First-principles data

r2SCAN gives rhombohedral La-Y-Co compound La2YCo9 (R-3m) a smallest cobalt–cobalt separation d_min of 2.32 angstrom, a d_NN(Y–Co) of 2.95 angstrom and a d_NN(La–Co) of 3.00 angstrom.

r2SCAN predicts that orthorhombic silver indium tin sulfide (AgInSnS4) (Imma) (temperature: 600 K) has a cubic-to-harmonic force ratio in percent at classical thermal displacements of 27, a percentage share of four-phonon interactions in the scattering of heat-conducting phonons of 19 and a 100 × κ_C/(κ_P + κ_C) of 22.

r2SCAN gives monoclinic strontium magnesium cobalt oxide (Sr3MgCo2O6) (C2) (remark: not the ground state) a net magnetic moment μ of 0.50 μB/atom.

r²SCAN + SOC predicts that tetragonal palladium gallium rhodium oxide (PdGaRhO6) (P42nm) has a m_orb(Pd) for M ∥ c of 0.007 Bohr magnetons, an orbital contribution to the Pd magnetic moment with spins oriented along the a axis of 0.004 Bohr magnetons and an orbital contribution to the Rh magnetic moment with spins oriented along the a axis of 0.022 Bohr magnetons.

r2SCAN gives a neutral missing ruthenium atom (site 3 of 5) in monoclinic Ru-Rh compound Ru5Rh (C2/m) (supercell of 36 atoms) a density of states within about 0.4 eV of the Fermi energy of 0.900 states/eV per atom.

r2SCAN predicts that Y2CuZnAs2O2 (P-4m2) (at 600 K) has a phonon frequency below which 50% of the heat is carried of 92 cm^-1 and a phonon frequency below which 90% of the heat is carried of 463 cm^-1.

r2SCAN predicts that orthorhombic Ca-Mg-Ir compound Ca2MgIr2 (Immm) has a mean imaginary part of the interband dielectric function from 800 to 2500 nm of 16.

r2SCAN predicts that a neutral missing tin atom in hexagonal Yb-Hg-Sn compound YbHgSn (P63mc) (μ_Sn at the Sn-rich limit) has a ΔE_f of 1.02 eV.

HSE06 predicts that a hydrogen interstitial in sellaite (MgF2) has an ε(1+/1-) − E_v of 6.76 eV and an E_c − ε(1+/1-) of 2.72 eV.

PBEsol gives cubic niobium ruthenium phosphide (NbRuP) (F-43m) (remark: doubtful: the gap is so narrow that the bands may be inverted) a hole effective mass m_h* harmonically averaged over directions of 0.616 mₑ.

r2SCAN predicts that LaNiGa11 (C2/m) has an Im ε_inter at ħω = 3 eV of 17 and an Im ε_inter at ħω = 5 eV of 5.1.

AM05 gives CaYAu2Sn2 (P-3m1) a V/N of 23.3 Å3/atom.

r2SCAN predicts that Zr2TiCu (P4/mmm) has a basal-plane ρ_e-ph at 300 K of 35.78 μΩ·cm, a 300 K lattice-scattering resistivity along c of 68.53 μΩ·cm, a dimensionless electron–phonon coupling λ_el-ph of 0.427 and a mean free path of electrons at 300 K of 4.140 nm.

r²SCAN with HSE06 band edges predicts that Ru on Sr's site in cubic SrTiO3 (Pm-3m) (in the growth that favours it most) (remark: further charges may be stable; The perfect crystal gains by a distortion that a defect or a carrier set off in the larger supercell, so it is probably unstable at 0 K, and these numbers are for the undistorted form) has an E_form at the VBM (q = +3) of -2.77 eV, an E_form at the VBM (q = +1) of 0.17 eV, an E_form at the VBM (q = 0) of 2.39 eV and an E_form at the VBM (q = -1) of 5.72 eV.

r2SCAN predicts that orthorhombic La4N2S3 (Pnnm) has an electron Fröhlich coupling constant of 1.93, a conduction-band polaron binding energy of 91 meV, a polaron-renormalized electron effective mass of 1.5 mₑ, a Fröhlich coupling constant α for holes of 2.39, an E_bind of the hole polaron of 114 meV and a m* (hole polaron) of 2.7 mₑ.

r²SCAN+U predicts that triclinic rubidium neptunium fluoride (Rb5Np2F12) (P-1) has a μ_0M of 0.21 T and a spin polarization at E_F of 100 %.